DFT results

Mg₂ZrO₄ (C2/m) / DFT (r2SCAN) / density: 3.76 g/cm³ / decomposition energy (negative if stable): 98 meV per atom / energy of cohesion: 6.13 eV per atom
Ta₂Ir₂GaSb (I4̄2d) / DFT (r2SCAN) (remark: signs depend on the cell's orientation) / r41 (ionic): 0.73 pm/V / r63 (ionic): 0.66 pm/V
CsSbPo₂ (P2₁/c), Sr substitutional on Cs (Sr_Cs) / hybrid DFT (HSE06) / (0/+) thermodynamic transition level above the valence band edge: 0.75 eV / (0/+) thermodynamic transition level below the conduction band edge: 0.00 eV
HfFeAs (P4/nmm) / DFT (r2SCAN) / plasma frequency: 2.37 eV / rms electron group velocity at EF: 3.29 ×10⁵ m/s / product of resistivity and mean free path: 30.4 ×10⁻¹⁶ Ω m² / ħω_p,min: 2.14 eV / largest principal plasma frequency: 2.48 eV / resistivity–mean free path product along the best axis: 28.1 ×10⁻¹⁶ Ω m²